- fcc Xe (Fm-3m): r2SCAN+rVV10 unit-cell volume 229.2 Å³, number of atoms in the cell 4
- Nb6MnO4 (P4/mmm, tetragonal): DFT (PBEsol) volume of the unit cell 142.9 Å³, number of formula units Z 1
- Pb2CdTe3 (Immm): r2SCAN meta-GGA conventional cell volume (Z = 2) 391.5 Å³, volume per atom 32.63 Å³
- ZrTl2RbI8 (P-1, triclinic): r2SCAN+rVV10 unit-cell volume 479.5 Å³, number of atoms in the cell 12
- Y2N (R-3m): r2SCAN meta-GGA conventional cell volume (hexagonal axes, Z = 3) 188.8 Å³
- CoNiSi4 (R-3m): DFT-LDA unit cell volume (hexagonal axes) 224.2 Å³, number of formula units Z 3
- Co2MoTi3Si3 (Amm2, orthorhombic): DFT (PBEsol) volume of the conventional unit cell 239.1 Å³, number of formula units Z 2
- SrCd6ZnAg3 (Amm2): HSE06 hybrid DFT unit cell volume (Z = 2) 499.5 Å³
- Nb2TaPO10 (Pm, monoclinic): PET-OMat-S (machine-learned potential) volume of the unit cell 221.3 Å³, number of atoms in the cell 14
- ordered Ge1.5Sn1.5N4 (R-3m, rhombohedral): DFT (PBEsol) unit cell volume (hexagonal axes, 42 atoms) 485.7 Å³
- silicon dioxide (P1, triclinic): r2SCAN meta-GGA volume of the conventional unit cell 204.2 Å³, number of atoms in the cell 12
- Zn7CaS5Se3 (P3m1, trigonal): DFT (PBEsol) volume of the conventional unit cell (16 atoms) 342.9 Å³
- Ga3CaGe (Cm, monoclinic): DFT (PBEsol) cell volume (10 atoms) 203.1 Å³
- Ge3STe2 (Cm, monoclinic): r2SCAN meta-GGA unit cell volume (12 atoms) 311.8 Å³
- ilmenite NiTiO3: r2SCAN+rVV10 (remark: not the ground state) volume of the conventional unit cell (hexagonal axes) 297.6 Å³, number of formula units Z 6
- PbS (P63/mmc): r2SCAN+rVV10 unit cell volume (Z = 2) 106.1 Å³